DFT results

| Compound | Method | Remark | Result |
|---|---|---|---|
| ScAl₃C₃(0001)/MgF₂(110) | r2SCAN+rVV10 | - | interfacial work of separation 1.52 J/m^2; shortest film–substrate distance 2.22 Å; interface dipole -2.53 eV |
| InSe(0001) [P6₃/mmc]/BeSe(110) | r2SCAN+rVV10 | - | interfacial work of separation 0.22 J/m^2; shortest film–substrate distance 3.65 Å; interface dipole 0.01 eV |
| V(110) deposited on V₂C(111) | r2SCAN+rVV10 | - | interfacial work of separation 5.02 J/m^2; work of adhesion (capped at twice the metal surface energy) 5.02 J/m^2; Young's contact angle 44.1 deg; interfacial separation 1.27 Å |
| SnTe(100)/Si₂CN₄(100) | r2SCAN+rVV10 | - | interfacial work of separation 0.73 J/m^2; shortest film–substrate distance 2.20 Å; interface dipole -0.98 eV |
| CrN(100)/ZnSe(110) | r2SCAN+rVV10 | - | interfacial work of separation 0.61 J/m^2; shortest film–substrate distance 2.06 Å; interface dipole -0.69 eV |
| cubic CdSe(110)/CdSiAs₂(101) | r2SCAN+rVV10 | - | interfacial work of separation 0.69 J/m^2; shortest film–substrate distance 2.33 Å; interface dipole 0.54 eV |
| Fm-3m RbF(100) on I-42m Cu2WS4(001) | r2SCAN+rVV10 | - | interfacial work of separation 0.22 J/m^2; shortest film–substrate distance 3.58 Å; interface dipole -0.38 eV |
| HfTe₂(0001)/rhombohedral GeTe(112̄0) | r2SCAN+rVV10 | this method failed a lab check: work of separation | interfacial work of separation 0.30 J/m^2 |
| As₂Te₃(001)/Bi₂Te₃(0001) | r2SCAN+rVV10 | - | interfacial work of separation 0.29 J/m^2; shortest film–substrate distance 3.36 Å |
| Cmcm BaPd(010) on Fd-3m TiW(110) [bcc (110)], fit 2 | r2SCAN+rVV10 | - | interfacial work of separation 1.85 J/m^2; shortest film–substrate distance 2.46 Å; contact potential difference Φ(BaPd) − Φ(TiW) -2.59 eV |
| Ag(110)/Sr₂SnS₄(010) | r2SCAN+rVV10 | this method failed a lab check: work of separation | interfacial work of separation 0.719 J/m^2 |
| ScAlN₂(100) [wurtzite (11-20)]/LaCuO₂(011̄2) | r2SCAN+rVV10 | - | interfacial work of separation 1.51 J/m^2; shortest film–substrate distance 1.82 Å; interface dipole 1.46 eV |
| Pt(110)/Y₃Ge₄(001) | r2SCAN+rVV10 | - | interfacial work of separation 4.75 J/m^2; shortest film–substrate distance 2.40 Å; contact potential difference Φ(Pt) − Φ(Y₃Ge₄) 2.46 eV |
| CaTi₂O₄(001)/TiSi(110) | r2SCAN+rVV10 | - | interfacial work of separation 1.90 J/m^2; shortest film–substrate distance 1.97 Å; contact potential difference Φ(CaTi₂O₄) − Φ(TiSi) -1.47 eV |
| AlInP₂(112) [zincblende (110)]/AlGaAs₂(112) [zincblende (110)], fit 2 | r2SCAN+rVV10 | - | interfacial work of separation 1.93 J/m^2; shortest cross-interface distance d_min 2.36 Å; interface dipole -0.08 eV |
| Ba₂HfS₄(001)/CdAs₂O₆(101̄2) | r2SCAN+rVV10 | - | interfacial work of separation 1.16 J/m^2; shortest film–substrate distance 2.25 Å; interface dipole -2.51 eV |
| Cmcm CaSO4(010) on Pca21 ZrO2(100) | r2SCAN+rVV10 | - | interfacial work of separation 0.811 J/m^2; shortest film–substrate distance 2.36 Å; interface dipole -0.564 eV |
| GdSb(100)/MgCN₂(011̄2), fit 2 | r2SCAN+rVV10 | this method failed a lab check: work of separation | interfacial work of separation 0.520 J/m^2 |
| tetragonal GeO₂(101)/LaAsTe(100) | r2SCAN+rVV10 | - | interfacial work of separation 0.94 J/m^2; shortest film–substrate distance 2.45 Å; interface dipole 2.88 eV |
| YNi₂(111)/α-W(110), fit 3 | r2SCAN+rVV10 | - | interfacial work of separation 3.73 J/m^2; shortest film–substrate distance 2.60 Å; contact potential difference Φ(YNi₂) − Φ(W) -1.61 eV |
| Mg(0001) deposited on TiN(110) | r2SCAN+rVV10 | - | interfacial work of separation 2.23 J/m^2; work of adhesion (capped at twice the metal surface energy) 1.33 J/m^2; Young's contact angle 0 deg; interfacial separation 1.91 Å |
| InSe(0001) [P6₃/mmc]/TlBr(110) | r2SCAN+rVV10 | - | interfacial work of separation 0.259 J/m^2; shortest film–substrate distance 3.49 Å; interface dipole -0.107 eV |
| CoAl(110) deposited on TaC(001) | r2SCAN+rVV10 | - | interfacial work of separation 2.85 J/m^2; work of adhesion (capped at twice the metal surface energy) 2.85 J/m^2; Young's contact angle 86.2 deg; interfacial separation 2.04 Å |
| YGa₂(0001)/Cd(0001), fit 3 | r2SCAN+rVV10 | - | interfacial work of separation 1.92 J/m^2; shortest film–substrate distance 3.02 Å; contact potential difference Φ(YGa₂) − Φ(Cd) -0.116 eV |